DFT results

formula, symmetry, system, functional, remark, zero phonon line (hole capture at charge 0) [eV], relaxation energy (hole capture at charge 0) [eV], mean phonon energy (hole capture at charge 0) [meV], lower bound on the Huang Rhys factor (hole capture at charge 0), emission peak if radiative (hole capture at charge 0) [eV]
trigonal BaAg2MgV2O8, "P-3, No. 147", "F substitutional on O, Wyckoff 2d, x = 1/3, y = 2/3, z = 0.98", r2SCAN with HSE06 band edges, further charges may be stable, 2.82, 1.05, 65, 16.1, 1.76